Calculated properties

With r2SCAN, we obtain for orthorhombic HfVIr (Imma, no. 74) an elastic constant (C44) of 105 GPa, an elastic constant (C55) of 91.3 GPa and an elastic constant (C66) of 79.3 GPa.
With r2SCAN+U, we obtain for triclinic BaLa3Ti4O12 (P1, no. 1) an elastic constant (C44) of 86.3 GPa, an elastic constant (C55) of 65.2 GPa, an elastic constant (C66) of 82.3 GPa, an elastic constant (C14) of -2.0 GPa, an elastic constant (C15) of -0.9 GPa and an elastic constant (C16) of -6.3 GPa.
Calculations on orthorhombic LaMgFe2Al7 (Pbam, no. 55) with r2SCAN yield an elastic constant (C11) of 159 GPa, an elastic constant (C12) of 39.7 GPa, an elastic constant (C13) of 50.7 GPa, an elastic constant (C22) of 166 GPa, an elastic constant (C23) of 62.1 GPa and an elastic constant (C33) of 154 GPa.
Calculations on rhombohedral Ca4Ag2Sn (R-3m, no. 166) with r2SCAN yield an elastic constant (C11) of 57.3 GPa, an elastic constant (C12) of 26.8 GPa, an elastic constant (C13) of 16.5 GPa, an elastic constant (C33) of 53.6 GPa, an elastic constant (C44) of 23.3 GPa and an elastic constant (C14) of 1.1 GPa.